Simulation summary

Crystal; Space group; Method; Result
Pd13Pt2; P-1, no. 2; r²SCAN; "distance to the convex hull 3 meV/atom; crystal binding energy relative to isolated atoms 4.32 eV atom⁻¹; total DOS at the Fermi energy 1.33 per eV per atom; bare electronic specific heat coefficient γ 46.8 mJ/(mol K²); ρ 13.08 g/cm3; heat of formation with spin-orbit effects included -0.015 eV atom⁻¹"
Rb2Li2BaF7; I4/mmm; r²SCAN; "distance to the convex hull 38 meV/atom; crystal binding energy relative to isolated atoms 4.13 eV atom⁻¹; total DOS at the Fermi energy 1.03 per eV per atom; bare electronic specific heat coefficient γ 29.3 mJ/(mol K²); ρ 4.29 g/cm3"